| Compound | Symmetry | Theory | Remark | Result |
|---|---|---|---|---|
| Bi2MgO6Sn | R3 | DFT (r2SCAN) | - | unit cell volume (hexagonal axes) 400.5 Å³; number of atoms in the cell 30 |
| Janus SSeSn | - | PET-OMat-S+D3(BJ) (machine-learned potential) | - | conventional cell volume (Z = 1) 72.76 Å³ |
| Cs2KRbTe6 | Cm | PET-OMAD-S (machine-learned potential) | - | unit cell volume 806.9 Å³; number of formula units Z 2; volume per atom 40.35 Å³ |
| La2O6TiV | R-3 | hybrid DFT (HSE06) | - | cell volume (hexagonal axes) 366.9 Å³; number of atoms in the cell 30; volume per atom 12.23 Å³ |
| KBiF6 | P42/mcm | DFT (r2SCAN) | - | unit cell volume (Z = 2) 280.8 Å³ |
| Cl5Cs2ITh | I4mm | DFT (r2SCAN) | - | volume of the unit cell (Z = 2) 694.2 Å³ |
| Co2MnSn3 | Cmmm | DFT-PBEsol | - | volume of the conventional unit cell (Z = 2) 204.3 Å³ |
| Ca3O6Tl2 | Pbam | DFT (r2SCAN) | - | unit cell volume (Z = 4) 621.3 Å³; volume per atom 14.12 Å³ |
| As3Cl3Te2W4 | Pm | PBE+D3(BJ) | - | unit-cell volume 256.6 Å³; number of formula units Z 1; volume per atom 21.38 Å³ |
| NiTaW | Ima2 | DFT (r2SCAN) | - | unit cell volume (Z = 4) 176.4 Å³; volume per atom 14.70 Å³ |
| Sn8PbGe | P4/m | DFT (r2SCAN) | - | unit cell volume 270.3 Å³; number of formula units Z 1 |
| Ba2O6SnZr | P4/mmm | rigid-ion Morse (force field) | - | unit cell volume (10 atoms) 144.1 Å³ |
| AgHg2AlTe4 | Pc | r2SCAN+rVV10 | - | volume of the conventional unit cell 518.2 Å³; number of atoms in the cell 16; volume per atom 32.39 Å³ |
| NbTaTi | P3m1 | DFT-PBEsol | - | unit cell volume 51.63 Å³; number of formula units Z 1 |
| B2CHf2 | R-3m | DFT (r2SCAN) | - | volume of the conventional unit cell (hexagonal axes, Z = 3) 164.2 Å³ |
| Al3GaPd4 | R3 | DFT (r2SCAN) | - | cell volume (hexagonal axes) 347.0 Å³; number of formula units Z 3 |
| Ni2Sn3 | P63/mmc | DFT-PBEsol | - | unit cell volume (Z = 2) 184.3 Å³ |
| indium(II) telluride | R3m | MACE-MPA-0+D3(BJ) (machine-learned potential) | - | unit cell volume (hexagonal axes) 422.7 Å³; number of atoms in the cell 12 |
| CrMn2Te6 | C2/m | rev-vdW-DF2 | - | unit cell volume (18 atoms) 455.0 Å³ |
| Mg5S4Se | C2/m | DFT-PBEsol | - | unit cell volume 359.1 Å³; number of atoms in the cell 20; volume per atom 17.96 Å³ |
| CuHO6P2 | R32 | DFT-PBEsol | - | unit cell volume (hexagonal axes) 220.6 Å³; number of atoms in the cell 30 |
| C8H26B2N4 | P-1 | HSE06+D3 | - | volume of the unit cell (40 atoms) 296.5 Å³ |
| Bi2Cd2Te5 | P-3m1 | rev-vdW-DF2 | - | cell volume (Z = 1) 303.9 Å³; volume per atom 33.77 Å³ |
| YMnCoGe2 | F222 | hybrid DFT (HSE06) | doubtful: the cell isn't fully relaxed | unit cell volume (20 atoms) 354.3 Å³ |
| 3R-tantalum disulphide | R3m | SCAN+rVV10 | - | cell volume V (hexagonal axes) 175.7 Å³; number of formula units Z 3; volume per atom 19.52 Å³ |
| Al2Rh | Fm-3m | rSCAN | - | unit-cell volume 197.9 Å³; number of atoms in the cell 12; volume per atom 16.50 Å³ |
| NiSn2Pb2 | Immm | PET-OMat-S (machine-learned potential) | - | unit cell volume 263.2 Å³; number of atoms in the cell 10; volume per atom 26.32 Å³ |
| BrCl11Cs4Sn4 | Pm | DFT (r2SCAN) | - | cell volume V (20 atoms) 658.7 Å³ |
| CaMgO8S2 | R-3 | DFT (r2SCAN) | - | unit cell volume (hexagonal axes) 399.9 Å³; number of formula units Z 3 |
| LiBaF3 | Pm-3m | WC | - | unit-cell volume 63.03 Å³; number of formula units Z 1 |
| MgSrZn2 | R-3m | HISS | - | volume of the conventional unit cell (hexagonal axes, 12 atoms) 315.0 Å³; volume per atom 26.25 Å³ |
| AgAlBe2O4 | R-3m | DFT (r2SCAN) | - | cell volume (hexagonal axes, Z = 3) 212.4 Å³; volume per atom 8.850 Å³ |